With HSE06+SOC, we obtain for n-type carriers in monoclinic HfTi2O6 (space group C2/m, monoclinic) a peak τ-scaled power factor σS²/τ at 300 K of 9.5 ×10¹⁰ W/(m K² s), a peak τ-scaled power factor σS²/τ at 600 K of 23 ×10¹⁰ W/(m K² s) and a peak τ-scaled power factor σS²/τ at 900 K of 34 ×10¹⁰ W/(m K² s).